## SrBe(CN2)2 (No. 60)
r2SCAN results
magnetic moment: 0.00 μB/formula unit

## Fe2CoNi2 (No. 8)
LDA results
remark: another spin order may be lower
magnetic moment: 8.04 μB/formula unit

## NaHg2 (No. 191)
r2SCAN results
magnetic moment: 0.00 μB/formula unit

## PbCO3 (R3m)
r2SCAN+rVV10 results
magnetic moment: 0.00 μB/formula unit

## GdPdGe (P-62m)
PBEsol+SOC results
remark: another spin order may be lower
magnetic moment: 7.05 μB/formula unit

## TiIn3O6 (No. 146)
PW91 results
magnetic moment: 0.22 μB/formula unit

## NaFe2AsN (No. 63)
r2SCAN results
magnetic moment: 0.00 μB/formula unit

## Ba2HgO2I2 (No. 12)
r2SCAN results
magnetic moment: 0.00 μB/formula unit